S8Sn3Te (R-3m), n-type carriers; r2SCAN+SOC (remark: The undoped crystal's own electrons and holes change the coefficient by 10 μV/K or more up to 10¹⁸ per cm³ at 600 K and up to 10¹⁹ at 900 K, and the second set's often at heavier doping and lower temperature too. Those values hang on the gap, and on giving electrons and holes the same relaxation time. r2SCAN usually makes a gap too narrow. HSE06 gives these bands a gap of 0.96 eV); (S²σ/τ)_max at T = 300 K 5.7 ×10¹⁰ W/(m K² s); (S²σ/τ)_max at T = 600 K 16 ×10¹⁰ W/(m K² s); (S²σ/τ)_max at T = 900 K 28 ×10¹⁰ W/(m K² s)
YAg7Zn5 (Imm2); r²SCAN; plasma energy 5.32 eV; Fermi-surface rms average of v_F 6.99 ×10⁵ m/s; ρλ 13.1 ×10⁻¹⁶ Ω m²; smallest intraband plasma frequency 5.08 eV; largest principal plasma frequency 5.69 eV; resistivity–mean free path product along the best axis 11.7 ×10⁻¹⁶ Ω m²
AgAsC2Mn4 (P-6m2); PBEsol; bulk modulus B_0 176 GPa
N3W2 (Cm); r²SCAN; reflectance at a wavelength of 450 nm 42 %; reflectance at a wavelength of 550 nm 42 %; reflectance at a wavelength of 633 nm 41 %; reflectance at a wavelength of 650 nm 41 %
infinite-layer FeO2Sr (P4/mmm), (001) slab; r²SCAN; E_surf 1.17 J m-2
olivine-type AsLiNiO4, at 300 K; r2SCAN+U; κ_ph ∥ a 3.7 W/(m·K); lattice thermal conductivity along the b axis 5.5 W/(m·K); κ_lat (c axis) 4.7 W/(m·K)
LaCoSi (P4/nmm); r2SCAN+rVV10; bulk modulus B_0 58 GPa
AsGaIn5PSb4 (Cm), +1% uniaxial strain along [100]; BEEF-vdW; lowest ω_opt(Γ) (< 0 if imaginary) 29.75 cm^-1
Fe2O5Sr3 (Immm), at 2 GPa; HSE06; total magnetic moment per atom 0.80 μ_B/atom
rock-salt LuBi (Fm-3m); r2SCAN+rVV10; rms atomic displacement of lutetium per Cartesian direction at 0 K 0.036 Å; rms atomic displacement of bismuth per Cartesian direction at 0 K 0.032 Å
CaBi2ZrO6 (R3), at 6 GPa; r²SCAN; static k value 37.4
OSeZr (P213); HSE06; calculated band gap 2.95 eV
GaSc3Zn2 (P-3m1), +1.6% biaxial strain in the (0001) plane; PBEsol; lowest ω_opt(Γ) (< 0 if imaginary) 99.96 cm^-1
Pb2O3 (R-3), (01-18) surface, ending in half a plane of O over Pb, half a plane of O and Pb; r²SCAN; E − E_VBM of occupied surface states 0.19 eV; direction-averaged surface stress (tensile positive) -0.3 N/m
L10 FePt; PBEsol+DMFT; largest long-lived d-shell local moment in the paramagnetic state 2.538 Bohr magnetons; max. d-shell μ_inst 2.788 Bohr magnetons
C9H4Cl6O4 (P21); r2SCAN+SOC; spin-orbit-induced spin splitting in the valence band 0.00 meV; spin splitting of the conduction band 0.00 meV
As2Mn4Zr (P42/mnm); r²SCAN; worst-axis resistivity scaling figure of merit ρ_0 × λ 27.9 ×10⁻¹⁶ Ω m²
CuMg3Y (Cmmm); r²SCAN; worst-axis resistivity scaling figure of merit ρ_0 × λ 28.6 ×10⁻¹⁶ Ω m²
Ge2N8Si3Sn (Pm); PBEsol; calculated band gap 2.47 eV
γ-Ca2O4Si (Pnma), (010) slab, outermost layer a half-occupied layer of Ca, subsurface O; r²SCAN; E − E_VBM of occupied surface states 0.63 eV; energy of the lowest unoccupied surface state below the CBM 0.79 eV; direction-averaged surface stress (tensile positive) 1.2 N/m
As2O3 (P21); r2SCAN+D4; E_f -1.29 eV/atom; vs observed: As2O3 (phase not stated): formation enthalpy = -154.1 kcal/mol (298 K)
B4Ta3Ti (Cm); r²SCAN; mass per unit volume 11.91 g/cm^3; E_hull (compound itself excluded from the hull) -17 meV/atom; cohesive energy per atom 7.58 eV/atom; N(E_F) 0.22 per eV per atom
GeS4Si (I-4), n-type carriers; HSE06+SOC; thermopower at 300 K for a doping level of 1e+18 cm⁻³ -506 uV/K; thermopower at 300 K for a doping level of 1e+19 cm⁻³ -310 uV/K; thermopower at 300 K for a doping level of 1e+20 cm⁻³ -133 uV/K; thermopower at 300 K for a doping level of 1e+21 cm⁻³ -38 uV/K
non-crystalline ZnO-Ga2O3-In2O3 (molar ratio 83:8.8:8.2); r2SCAN+rVV10 (remark: a learned potential made the glass); constant-volume specific heat (harmonic approximation, 100 K) 0.221 kJ/(kg K); constant-volume specific heat (harmonic approximation, 150 K) 0.312 kJ/(kg K); constant-volume specific heat (harmonic approximation, 200 K) 0.381 kJ/(kg K); constant-volume specific heat (harmonic approximation, 250 K) 0.430 kJ/(kg K); constant-volume specific heat (harmonic approximation, 300 K) 0.466 kJ/(kg K); constant-volume specific heat (harmonic approximation, 400 K) 0.510 kJ/(kg K)